Simulation summary

MnCoCuGe₂ (Pmma) by DFT-r2SCAN -> unit cell volume (Z = 2) 135.0 Å³
Ba₄HO (Imma) by DFT-r2SCAN -> unit cell volume (Z = 4) 872.2 Å³
SmPt₂Zn₂ (P4/mmm) by MACE-MPA-0 (machine-learned potential) -> unit cell volume 94.96 Å³, number of atoms in the cell 5, volume per atom 18.99 Å³
CuAl₄InO₈ (R3m) by DFT-HSE06 -> unit cell volume (hexagonal axes) 418.7 Å³, number of formula units Z 3
K₄BN₂Cl (Pm) by DFT-r2SCAN -> unit cell volume (Z = 10) 1886 Å³
L12 Cu3Al (Pm-3m) by PET-MAD-S 1.6 (machine-learned potential) -> unit cell volume 48.44 Å³, number of atoms in the cell 4
α-MgH₂ (P4₂/mnm) by DFT-r2SCAN -> unit cell volume (Z = 2) 60.24 Å³
Y₂CI₂ (R-3m) by rev-vdW-DF2 -> unit cell volume (hexagonal axes) 400.1 Å³, number of atoms in the cell 15
ScSbSe₂Te (R3m) by DFT (LDA) -> unit cell volume (hexagonal axes) 385.1 Å³, number of formula units Z 3, volume per atom 25.67 Å³
MgRu2Ir3 (P-6m2) by DFT-r2SCAN -> unit cell volume (Z = 1) 85.32 Å³
ReTiMoS₆ (P3m1) by r2SCAN+rVV10 -> unit cell volume (9 atoms) 163.7 Å³, volume per atom 18.19 Å³
NaCu₂Sn (P-3m1) by r2SCAN+rVV10 -> unit cell volume 159.5 Å³, number of atoms in the cell 8
La2Li3AlGa4 (P-4m2) by DFT-PBEsol -> unit cell volume 196.3 Å³, number of formula units Z 1
CoAg (Pm-3m) by DFT-PBE -> unit cell volume 28.86 Å³, number of formula units Z 1, volume per atom 14.43 Å³
Ni₂Cr₂O₇ (C2/m) by PBE+U -> unit cell volume 263.8 Å³, number of formula units Z 2, volume per atom 11.99 Å³
CaCuP (P6₃/mmc) by DFT-r2SCAN -> unit cell volume 110.2 Å³, number of atoms in the cell 6, volume per atom 18.38 Å³
TaPd₂P₂ (P-3m1) by AM05 -> unit cell volume 76.56 Å³, number of atoms in the cell 5
KAuGa (Pnma) by DFT-r2SCAN -> unit cell volume 286.8 Å³, number of formula units Z 4
ZrNbTe₄ (P2/m) by r2SCAN+D4 -> unit cell volume (Z = 1) 174.7 Å³, volume per atom 29.11 Å³
cubic TiH₂ by SevenNet-l3i5 (machine-learned potential) -> unit cell volume 86.64 Å³, number of formula units Z 4
SbH4Br (P4/nmm) by vdW-DF3-opt1 -> unit cell volume (Z = 2) 174.1 Å³
CoPdNi (P3m1) by SevenNet-0 (machine-learned potential) -> unit cell volume 37.94 Å³, number of formula units Z 1, volume per atom 12.65 Å³
Cs8Zr3Ti12TaAsO35 (P1) by DFT-r2SCAN -> unit cell volume 1082 Å³, number of atoms in the cell 60, volume per atom 18.04 Å³
Ba₂SrCdFe₂O₆ (C2/m) by DFT-PBE -> unit cell volume (24 atoms) 378.8 Å³, volume per atom 15.78 Å³
orthorhombic perovskite LaGaO₃ by PET-MAD-S 1.6 (machine-learned potential) -> unit cell volume 235.9 Å³, number of formula units Z 4
LuYPtAg (F-43m) by DFT-r2SCAN -> unit cell volume 343.2 Å³, number of atoms in the cell 16, volume per atom 21.45 Å³
Sc₄AuNi₂Zn (R-3m) by DFT-PBEsol -> unit cell volume (hexagonal axes) 405.6 Å³, number of formula units Z 3
Heusler TiFe2Sn (Fm-3m) by DFT (LDA) -> unit cell volume (16 atoms) 208.1 Å³
Mo2ReS5Se (Cm) by PBE+D3(BJ) -> unit cell volume (Z = 2) 312.8 Å³, volume per atom 17.38 Å³
CuFe₂O₄ (R3m) by DFT-r2SCAN -> unit cell volume (hexagonal axes) 874.4 Å³, number of formula units Z 12
Cu₄MgO₃ (Immm) by DFT-r2SCAN -> unit cell volume 185.8 Å³, number of atoms in the cell 16, volume per atom 11.61 Å³
Y₂Ru₂Si (Immm) by DFT-r2SCAN -> unit cell volume 195.5 Å³, number of formula units Z 2